SmVO4 in I41/a (at 300 K) was studied in r²SCAN, where its lattice thermal conductivity equals 6.7 W/(m K), its isotopically pure lattice thermal conductivity equals 6.8 W/(m K), its lattice thermal conductivity in 100 nm grains equals 4.6 W/(m K), its lattice thermal diffusivity equals 2.7 mm²/s, its isochoric heat capacity equals 2.49 MJ/(m³ K) and its heat capacity weighted anharmonic linewidth percent of frequency equals 1.6.